{"formula": "HMgN", "sg": "P6/m, no. 175", "case": "Nd replacing Mg (Nd_{Mg}), 6j site, fractional coordinates 0.07, 0.43, 0, in equilibrium with the competing phases the host would decompose into", "xc": "r²SCAN with HSE06 band edges", "charge-state +1 formation energy (E_F at the VB maximum) [eV]": -1.48}
{"formula": "O8SnSrV2", "sg": "C2/c, no. 15", "case": "La replacing Sr (La_{Sr}), growth conditions giving the lowest defect formation energy", "xc": "r²SCAN with HSE06 band edges", "remark": "further charges may be stable", "charge-state +1 formation energy (E_F at the VB maximum) [eV]": -2.64, "charge-state 0 formation energy (E_F at the VB maximum) [eV]": 1.07}
{"formula": "perovskite HfS3Sr", "sg": "Pnma, no. 62", "case": "La replacing Sr (La_{Sr}), growth conditions giving the lowest defect formation energy", "xc": "r²SCAN with HSE06 band edges", "charge-state +1 formation energy (E_F at the VB maximum) [eV]": -2.23, "charge-state 0 formation energy (E_F at the VB maximum) [eV]": 0.09}
{"formula": "ZnBeTe2", "sg": "Pmn21", "case": "Te on Zn's site, in the growth that favours it most", "xc": "r²SCAN+rVV10 with HSE06 band edges", "charge-state +2 formation energy (E_F at the VB maximum) [eV]": 1.68, "charge-state +1 formation energy (E_F at the VB maximum) [eV]": 1.86, "charge-state 0 formation energy (E_F at the VB maximum) [eV]": 2.40, "charge-state -1 formation energy (E_F at the VB maximum) [eV]": 3.84, "charge-state -2 formation energy (E_F at the VB maximum) [eV]": 5.54}